r2SCAN+rVV10 run on tetragonal C8H9F8N4NiP [P4/nmm, No. 129] finished: spacing between the uppermost valence band and the next one of like spin = 0.00 eV